| formula | symmetry | system | theory | remark | result |
|---|---|---|---|---|---|
| nickel niobate(100) | Pbcn | O termination above Nb | r²SCAN+U | - | theoretical forbidden gap width at the crystal surface 2.37 eV |
| AuSb2P | Cm | - | DFT-r2SCAN | - | absorption cross section per particle volume (C$_{abs}$/V) for a small sphere immersed in water, 400 to 700 nm 9.6 μm²/μm³; absorption cross section per particle volume (C$_{abs}$/V) for a small sphere immersed in water, 700 to 1350 nm 3.7 μm²/μm³ |
| GaHPo | Cm | - | r²SCAN+rVV10 | - | volume per atom 27 Å³/atom |
| Ba$_8$As$_5$Se | I$\bar{4}$ | - | r²SCAN+rVV10 | - | elastic stiffness C11 69.5 GPa; elastic stiffness C12 17.9 GPa; elastic stiffness C13 17.5 GPa; elastic stiffness C33 68.4 GPa; elastic stiffness C44 14.5 GPa; elastic stiffness C66 15.7 GPa |
| Ca$_2$TiO$_4$ | P4$_1$22 | - | DFT-PBEsol | doubtful | orientationally averaged effective hole mass (harmonic average) 2.003 m₀ |
| InPS$_3$ | Immm | - | DFT-HSE06 | - | theoretical minimum vertical band gap 2.712 eV |
| SnSe(010) [Cmcm] on top of MgB$_4$(001) [Pnma] | - | - | r²SCAN+rVV10 | - | work of separation 1.10 J/m2; shortest distance across the interface 2.36 Å; interfacial dipole energy 0.22 eV |
| NiCuGe | Amm2 | - | SevenNet-l3i5 (machine-learned potential) | - | volume per atom 14 Å³/atom |
| ordered HgBr$_{1.5}$I$_{0.5}$ | Cm | - | DD-r²SCANH | - | theoretical minimum vertical band gap 4.103 eV |
| K$_2$BaTa$_2$O$_7$ | I4/mmm | - | DFT-HSE06 | - | theoretical smallest direct band-gap energy E$_g$,dir 3.93 eV; theoretical electronic band gap E$_g$ with SOC included 3.57 eV; theoretical lowest direct energy gap with spin–orbit effects 3.85 eV |
| ordered Sb$_2$Te$_{1.5}$Se$_{1.5}$ | Cm | - | r²SCAN+rVV10 | - | CBM effective mass 0.25 m₀ |
| Y$_2$Ag$_3$SbSe$_6$ | C2/m | - | DFT-r2SCAN | - | n(Se 4p) per atom summed over filled states 4.8; selenium 4p band centre (filled states only, valence band top at zero) -3.01 eV |
| Ti$_6$Nb$_2$CN | Fm$\bar{3}$m | - | DFT (LDA) | - | theoretical VBM–CBM gap 0.0 eV |
| Ag$_2$In$_8$Ga$_3$ | Cmmm | - | DFT-r2SCAN | - | absorption cross section per particle volume (C$_{abs}$/V) for a small sphere immersed in water, 400 to 700 nm 6.0 μm²/μm³; absorption cross section per particle volume (C$_{abs}$/V) for a small sphere immersed in water, 700 to 1350 nm 1.5 μm²/μm³ |
| Pa-3 ZnSe2(110) on Ia-3 Gd2O3(110) | - | - | r²SCAN+rVV10 | - | work of separation 0.80 J/m2; shortest distance across the interface 1.85 Å; interfacial dipole energy 1.65 eV |
| Er2BiO2 | I4/mmm | on the lattice of La2BiO2 | DFT-HSE06 | - | DOS within ~0.2 eV of E$_F$ 0.111 states/eV per atom; degree of spin polarisation around E$_F$ -1.91 %; maximum atom-resolved spin moment 2.975 μB |